Compound  Space group  Theory  Result
Fe2OCl4  P-1  r2SCAN+U+rVV10  unit cell volume 171.8 Å³; number of formula units Z 1
LaNi4Ga6  P-6m2  OFR2  unit cell volume 161.9 Å³; number of atoms in the cell 11
ordered Sn0.75Si0.25O2  R-3  MACE-MPA-0 (machine-learned potential)  unit cell volume (hexagonal axes, 36 atoms) 373.1 Å³
RbCaSbCl6  P312  r2SCAN+rVV10  unit cell volume (Z = 1) 293.4 Å³